First-principles data

tungsten-oxygen glass (25 at.% W and 75 at.% O), sodium at an interstitial site / hybrid DFT (HSE06) (remark: this method failed its lab check; a learned potential made the glass; the carrier often lies away from the defect) / standard deviation over sites of the transition level above valence band (+1/0) 0.18 eV